Simulation summary

Formula  Space group  System  Functional  Remark  Result
PtNi<sub>2</sub>Ge<sub>4</sub>  R-3m, no. 166  biaxially strained by +2.4% in the (0001) plane  optPBE-vdW  -  average DOS within approximately ±0.2 eV of the Fermi level 0.386 states/eV per atom; energy relative to the unstrained structure 11.60 meV per atom; average in-plane stress (σ<sub>xx</sub> + σ<sub>yy</sub>)/2 (tensile > 0) 4.753 GPa
Sr<sub>2</sub>ZrPd<sub>3</sub>Sb<sub>4</sub>  P-4m2, no. 115  -  PBEsol  -  average DOS within approximately ±0.2 eV of the Fermi level 0.409 states/eV per atom
Zr<sub>2</sub>CoNiSi<sub>2</sub>  R-3m, no. 166  -  r2SCAN  -  average DOS within approximately ±0.2 eV of the Fermi level 0.714 states/eV per atom
Sc<sub>2</sub>ZrS<sub>4</sub>  Cmmm, no. 65  -  PBEsol  -  average DOS within approximately ±0.2 eV of the Fermi level 0.441 states/eV per atom; arithmetic mean of the Voigt and Reuss shear moduli 54.34 GPa; modulus of elasticity (Hill average) 133.4 GPa; Poisson's ratio from the Hill-averaged bulk and shear moduli 0.228; isotropic aggregate V<sub>P</sub> 6.318 km/s; v<sub>t</sub> (polycrystal) 3.752 km/s
Ag<sub>3</sub>Al  Pmm2, no. 25  lattice fixed to that of Ag<sub>3</sub>In  SCAN  doubtful: the k-mesh, or the interpolation on it, may be too coarse  average DOS within approximately ±0.2 eV of the Fermi level 0.310 states/eV per atom
Hf<sub>2</sub>TiSe<sub>3</sub>Te<sub>3</sub>  P3m1, no. 156  -  MS1  doubtful: the average over energy may be far from the value at the Fermi level itself, and can even change the other way  average DOS within approximately ±0.2 eV of the Fermi level 0.236 states/eV per atom
Zr<sub>2</sub>Mo<sub>2</sub>CN<sub>3</sub>  Imm2, no. 44  -  r²SCAN-L  -  average DOS within approximately ±0.2 eV of the Fermi level 0.441 states/eV per atom
trigonal PrAg3Sb2  P-3m1  -  PBEsol  -  average DOS within approximately ±0.2 eV of the Fermi level 1.262 states/eV per atom; spin polarization near E<sub>F</sub> 91.54 %; max. atomic spin moment m<sub>s</sub> 2.014 μ_B
Sn2SiGe5C2  Cm  -1% biaxial strain in the (001) plane  LDA  -  average DOS within approximately ±0.2 eV of the Fermi level 0.102 states/eV per atom
TiMoS<sub>2</sub>Te<sub>2</sub>  P-6m2, no. 187  -  HSE12  -  average DOS within approximately ±0.2 eV of the Fermi level 0.237 states/eV per atom
Ti<sub>4</sub>RuAlN<sub>2</sub>  P-6m2, no. 187  -  r²SCAN+D3(BJ)-ATM  -  average DOS within approximately ±0.2 eV of the Fermi level 0.550 states/eV per atom
Rh<sub>2</sub>MgIn  P4/mmm, no. 123  -  optB88-vdW  -  average DOS within approximately ±0.2 eV of the Fermi level 0.347 states/eV per atom; Fermi velocity averaged over the Fermi surface 6.083 10⁵ m/s
NiCuSn  Imma  at 4.5 GPa  HSE06  -  average DOS within approximately ±0.2 eV of the Fermi level 0.321 states/eV per atom
GdPt<sub>5</sub>Al<sub>2</sub>  I4/mmm, no. 139  -  optB86b-vdW+U  -  average DOS within approximately ±0.2 eV of the Fermi level 0.237 states/eV per atom; spin polarization near E<sub>F</sub> -3.25 %; max. atomic spin moment m<sub>s</sub> 6.878 μ_B
LaLiIn  P63/mmc  -  PBEsol  -  average DOS within approximately ±0.2 eV of the Fermi level 0.778 states/eV per atom
AgCu<sub>3</sub> (11-20) surface  R-3m, no. 166  film 5.3 angstroms in thickness  r2SCAN  -  average DOS within approximately ±0.2 eV of the Fermi level 0.338 states/eV per atom
ZnSiAs<sub>2</sub>  R3m, no. 160  -  PBEsol+D3(BJ)  -  average DOS within approximately ±0.2 eV of the Fermi level 0.148 states/eV per atom
CaAu<sub>2</sub>Sn<sub>7</sub>  I4/mmm, no. 139  -  MS0  -  average DOS within approximately ±0.2 eV of the Fermi level 0.431 states/eV per atom
Ga<sub>2</sub>AlPBi<sub>2</sub>  Imm2, no. 44  -  PBEsol+D3(BJ)  -  average DOS within approximately ±0.2 eV of the Fermi level 0.061 states/eV per atom
La4PdAg3  Pmm2  +1.5% biaxial strain in the (001) plane  r²SCAN+SOC  -  average DOS within approximately ±0.2 eV of the Fermi level 0.902 states/eV per atom
Nb<sub>4</sub>Ru<sub>5</sub>Zn (110) surface  P4/mmm, no. 123  film 6.7 angstroms in thickness  HSE06  -  average DOS within approximately ±0.2 eV of the Fermi level 0.521 states/eV per atom
Y<sub>2</sub>Pt<sub>2</sub>Bi (100) surface  P4/mbm, no. 127  film 15.8 angstroms in thickness  AM05  doubtful  average DOS within approximately ±0.2 eV of the Fermi level 0.429 states/eV per atom
Pt<sub>3</sub>Ga  Pm-3m, no. 221  lattice fixed to that of Pt<sub>3</sub>Sn  HISS  -  average DOS within approximately ±0.2 eV of the Fermi level 0.586 states/eV per atom; Fermi velocity averaged over the Fermi surface 3.993 10⁵ m/s
Ti<sub>3</sub>Os  Immm, no. 71  -  r2SCAN  -  average DOS within approximately ±0.2 eV of the Fermi level 1.004 states/eV per atom; Fermi velocity averaged over the Fermi surface 2.755 10⁵ m/s